Calculated properties

formula; space group; method; result
HfWO5; Pmn21; PET-OMAD-S (machine-learned potential); "unit cell volume (14 atoms) 197.5 Å³; volume per atom 14.10 Å³"
Ba-Au compound BaAu5; P6/mmm; DFT (r2SCAN); "volume of the unit cell 133.5 Å³; number of formula units Z 1"
ordered In0.75Ga0.25N; P3m1; GFN1-xTB (tight binding); "conventional cell volume (8 atoms) 129.1 Å³; volume per atom 16.13 Å³"
argutite (GeO2); -; DFT (r2SCAN); "cell volume V 55.83 Å³; number of atoms in the cell 6"